PBE+D3(BJ) gives Bi-2212 (Cu2CaSr2Bi2O8) [I4/mmm, No. 139] a unit cell volume of 429.5 Å³ and a number of formula units Z of 2. HSE06 hybrid DFT gives AuAg2RbSe2 [C2/m, No. 12] a unit-cell volume (12 atoms) of 396.2 Å³. r²SCAN+rVV10 gives GaInHgTe4 [I-4, No. 82] a conventional cell volume of 465.1 Å³, a number of formula units Z of 2 and a volume per atom of 33.22 Å³. LDA+U gives RhLiCs2F6 [P-3m1, No. 164] a volume of the conventional unit cell of 154.0 Å³, a number of formula units Z of 1 and a volume per atom of 15.40 Å³. r²SCAN+rVV10 gives 3R-Nb2CS2 a cell volume V (hexagonal axes) of 239.8 Å³ and a number of formula units Z of 3. r2SCAN meta-GGA gives Zn4Ca5Sr [P4/mmm, No. 123] a cell volume V of 288.0 Å³ and a number of formula units Z of 1. MACE-MPA-0 (a learned potential that was trained on PBE), at its own relaxed structure and not DFT's gives TiB [Pnma] a unit-cell volume of 83.76 Å³ and a number of atoms in the cell of 8. r2SCAN meta-GGA gives ZnHg2S3 [P3m1, No. 156] a volume of the unit cell of 142.9 Å³ and a number of atoms in the cell of 6. rev-vdW-DF2 predicts that SiN2S2O8F6 [C2/m, No. 12] has a unit cell volume (Z = 2) of 512.2 Å³. r2SCAN meta-GGA gives Fe6ZrGe6 [P6/mmm, No. 191] a volume of the unit cell of 180.7 Å³ and a number of formula units Z of 1. r²SCAN+rVV10 predicts that GaTl4I5 [I4, No. 79] has a cell volume (Z = 2) of 809.6 Å³. DFT (PBE) predicts that WC-type molybdenum mononitride has a volume of the conventional unit cell (Z = 1) of 20.33 Å³. r2SCAN meta-GGA predicts that NaInSe2 [R-3m] has a unit cell volume (hexagonal axes) of 287.9 Å³ and a number of formula units Z of 3. DFT (PBEsol) predicts that Sn3MgCs2Se8 [P2_12_12_1, No. 19] has a cell volume V (56 atoms) of 1842 Å³. HSE06 hybrid DFT predicts that Fe2Ir2CaSrSi4 [C222, No. 21] has a volume of the unit cell of 331.3 Å³ and a number of formula units Z of 2. r2SCAN meta-GGA gives Ti7Ga4O16 [R-3m, No. 166] a unit cell volume (hexagonal axes) of 881.3 Å³ and a number of formula units Z of 3.